Crystal, Space group, Theory, Elastic constant (C44) [GPa], Elastic constant (C55) [GPa], Elastic constant (C66) [GPa], Elastic constant (C15) [GPa], Elastic constant (C25) [GPa], Elastic constant (C35) [GPa]
Ga2VMoO6 (gallium vanadium molybdenum oxide), C2/c, r²SCAN+U, 46.3, 42.7, 74.5, 15.6, 3.4, 4.0